Formula & Symmetry & System & Theory & Lattice thermal conductivity within one 100 nm grain (a) [W/(m K)] & Lattice thermal conductivity within one 100 nm grain (b) [W/(m K)] & Lattice thermal conductivity within one 100 nm grain (c) [W/(m K)] \\
\hline
Ta2O5 & Pmmn & at 300 K & DFT-r2SCAN & 7.5 & 3.9 & 15 \\